crystal & symmetry & system & theory & remark & result \\
\hline
Pmn2$_{1}$ Cu$_{2}$MgSiSe$_{4}$(010) with an I4$_{1}$/amd Sn(110) overlayer & - & - & r²SCAN+rVV10 & this method failed a lab check: work of separation & work per unit area to separate the interface into two free surfaces 0.47 J m⁻² \\
GaInS$_{2}$ & Pnma & temperature: 300 & r²SCAN+rVV10 & - & lattice thermal conductivity κ$_{L}$ in the c direction at 300 K from the phonon BTE with the r2SCAN functional 4.95 W/mK \\
SnCeNa$_{2}$Se$_{4}$ & P2/m & - & r²SCAN+rVV10 & - & Se 4p electron count per atom (filled states) 4.7; band center ε_4p − E$_{F}$ of occupied Se states -2.48 eV \\
AlGaSe$_{3}$ & Cm & - & r²SCAN+rVV10 & - & computed bandgap 1.50 eV \\
BiCaBaAsO$_{6}$ & R3 & lattice fixed to that of BaCaBiSbO$_{6}$ & r2SCAN & - & static k value 61.0 \\
(100) PdSrSi surface & P2$_{1}$3 & Pd-terminated, with Sr beneath & r2SCAN & - & surface formation energy 1.14 J m⁻² \\
Tl2HfSe3 & P21/m & self-trapped hole & r²SCAN+rVV10 & no self-trapped carrier was found & E$_{ST}$ 0.00 eV \\
Cr$_{4}$Cu$_{3}$CaO$_{12}$ & Im$\bar{3}$ & - & r²SCAN+U & - & incompressibility 224 GPa \\
Li$_{2}$CsI$_{2}$Cl & Cmcm & - & r²SCAN+rVV10 & - & energy above the convex hull 28 meV atom⁻¹; E$_{coh}$ per atom 3.11 eV/atom; ρ$_{calc}$ 3.58 g/cm3; ΔE$_{f}$ with SOC -1.727 eV/atom \\
Be$_{2}$CaP$_{2}$ & P$\bar{3}$m1 & - & r2SCAN & - & incompressibility 85 GPa \\
(10$\bar{1}$1) hexagonal GaInO$_{3}$ surface & P6$_{3}$/mmc & terminated by half a plane of In, with 2 O beneath, from the bulk band edges & HSE06 & - & VBM depth below vacuum 6.86 eV \\
TiSc$_{2}$CoO$_{6}$ & R3 & - & r²SCAN+U & - & average self-force constant of Co 160 N/m; average self-force constant of Sc 247 N/m; average self-force constant of Ti 361 N/m; average self-force constant of O 196 N/m \\
In$_{3}$P$_{2}$Sb & I$\bar{4}$m2 & P = 1 GPa & HSE06 & - & computed minimum vertical band gap 0.710 eV \\
Ag3MoO3F3 & R3 & - & r2SCAN & signs depend on the cell's orientation & linear electrooptic coefficient r33 (ionic term) 4.41 pm/V; linear electrooptic coefficient r22 (ionic term) 1.91 pm/V; linear electrooptic coefficient r13 (ionic term) 2.60 pm/V; linear electrooptic coefficient r51 (ionic term) -0.01 pm/V; linear electrooptic coefficient r41 (ionic term) 1.09 pm/V; linear electrooptic coefficient r11 (ionic term) 0.79 pm/V \\
Au$_{4}$Pd$_{2}$Ca & I4/mmm & - & MACE-MPA-0 (machine-learned potential) & - & elastic stiffness constant C$_{44}$ 20.77 GPa; ν (Hill average) 0.372; polycrystalline longitudinal sound velocity 3.301 km/s; polycrystalline shear wave velocity 1.490 km/s; Debye temperature (elastic) 187.0 K \\
Mn$_{2}$NaCs$_{3}$Cl$_{9}$ & P$\bar{3}$m1 & - & r²SCAN+U+rVV10 & - & electric field gradient V$_{zz}$ at Na -0.16 ×10²¹ V/m²; η$_{Q}$(Na) 0.00; abs(C$_{Q}$) for Na 0.410 MHz; highest Na NQR frequency 0.205 MHz; electric field gradient V$_{zz}$ at Mn 0.62 ×10²¹ V/m²; η$_{Q}$(Mn) 0.00 \\
VCsN$_{2}$ & Fd$\bar{3}$m & - & SG4 & - & CBM effective mass 0.21 m_e \\
P$\bar{3}$m1 ZrS$_{2}$(0001) with a P6$_{3}$/mmc MoS$_{2}$(0001) overlayer & - & - & r²SCAN+rVV10 & - & work per unit area to separate the interface into two free surfaces 0.29 J m⁻²; shortest interfacial contact distance 3.36 Å; interface dipole potential step ΔV -0.06 eV \\
NbGa$_{4}$O$_{8}$ & C2/m & - & HSE06 & - & maximum absolute site-projected moment within Nb spheres 0.34 μ_B \\
α-quartz SiO$_{2}$ & - & Ga$_\text{Si}$ & DD-RSH-CAM & further charges may be stable & PL band width W(300 K) for electron capture by the 0 state 0.98 eV \\
N$_{2}$H$_{8}$TiF$_{6}$ & P$\bar{3}$m1 & - & r²SCAN+rVV10 shifted to the HSE06 gap & - & energy at which direct absorption first reaches 1 per micrometre 7.18 eV; computed blueshift of the absorption onset from the bandgap 0.03 eV; energy at which direct absorption first reaches 10 per micrometre 7.25 eV; absorption coefficient at 589 nm from direct transitions 0.00 per μm; ideal solar cell efficiency for a 0.5 μm thick absorber with direct absorption only 0.0 % \\
Na4MnGe2Se6 & C2 & - & r2SCAN & - & Mn 3d electron count per atom (filled states) 5.3; band center ε_3d − E$_{VBM}$ of occupied Mn states -2.62 eV; Ge 4s electron count per atom (filled states) 1.3; band center ε_4s − E$_{VBM}$ of occupied Ge states -9.29 eV; Ge 4p electron count per atom (filled states) 2.4; Se 4p electron count per atom (filled states) 4.9 \\
Zn$_{2}$HgCdTe$_{2}$Se$_{2}$ & P1 & - & HSE06 & - & ρ$_{calc}$ 6.164 g/cm3; mean nearest-neighbour (NN) spacing 2.577 Å; length of lattice vector a 6.153 Å; b 6.158 Å; c 7.450 Å; average Cd-site bond length (4 nearest neighbors) 2.745 Å \\
VO & Pmmn & start: r²SCAN & spin-polarised G0W0 from r²SCAN (with PBEsol+U's spin-orbit coupling added) & - & G0W0 quasiparticle band gap including spin-orbit coupling (r2SCAN starting point) 2.34 eV; conduction band edge spin splitting (r2SCAN+G0W0 with SOC) 0.00 eV; onset of unoccupied d states measured from the conduction band bottom (G0W0+SOC, r2SCAN starting point) 0.12 eV \\